the RPA on formation and cohesion (on r2SCAN's orbitals) predicts that CaPt2B (space group P6222) has a formation energy by the RPA of -0.77 eV per atom and a cohesive energy by the RPA of 5.34 eV per atom.